DFT results

orthorhombic KBiZr₂O₆ [Pmm2] / MACE-MPA-0 (machine-learned potential) / cell volume (Z = 1): 151.0 Å³ / volume per atom: 15.10 Å³
monoclinic NbB₃ [C2/c] / DFT-r2SCAN / cell volume (Z = 8): 276.8 Å³
monoclinic palladium selenate [C2/c] / DFT-HSE06 / cell volume: 388.8 Å³ / number of formula units Z: 4
rhombohedral PbSnSe₂ [R3̄m] / DFT (LDA) / cell volume (hexagonal axes, Z = 3): 326.6 Å³ / volume per atom: 27.22 Å³
orthorhombic Er₃Co₂Si₂ [Pbcm] / DFT-PBE / cell volume (Z = 4): 516.0 Å³
tetragonal ZnIn₂GeN₄ [I4̄2m] / DFT-PBEsol / cell volume: 212.3 Å³ / number of atoms in the cell: 16
tetragonal NaLiHgTe₂ [I4̄m2] / MS0 / cell volume (Z = 2): 286.1 Å³
monoclinic YCuSnSe₂S [Cc] / DFT-r2SCAN / cell volume (Z = 4): 574.5 Å³